Calculated properties

compound  symmetry  case  theory  mean electron effective mass [electron masses]
BaRuO₄Br  C2/m  -  DFT-r2SCAN  26.00
C₁₃H₁₅BrF₄N₂  Cc  -  r2SCAN+rVV10  5.00
C₁₄H₁₀ClN₃Pd  C2/c  -  r2SCAN+rVV10  6.00
MgCdZnTe₃  P6₃mc  -  HSE12  0.14
K₂Cu₂NpTe₄  C2/m  -  r2SCAN+rVV10  3.10
barium yttrium oxide (BaY₂O₄)  Cmcm  -  DFT-r2SCAN  0.61
Rb3Be2PaO6  P-3m1  -  DFT-r2SCAN  1.50
chalcopyrite CuBSe₂  I4̄2d  under 6 GPa  DFT-HSE06  0.38